{"formula": "RbBiSiS4", "sg": "P2_1/c", "xc": "r2SCAN+rVV10", "band gap pressure coefficient [meV/GPa]": -42.4, "theoretical band gap volume deformation potential [eV]": 1.00, "theoretical volume deformation potential of the minimum direct band gap [eV]": 0.99, "incompressibility K [GPa]": 23.6}
{"formula": "orthorhombic LiTiO(PO4)", "xc": "r²SCAN", "band gap pressure coefficient [meV/GPa]": 21.1, "theoretical band gap volume deformation potential [eV]": -2.26, "theoretical volume deformation potential of the minimum direct band gap [eV]": -2.24, "incompressibility K [GPa]": 107}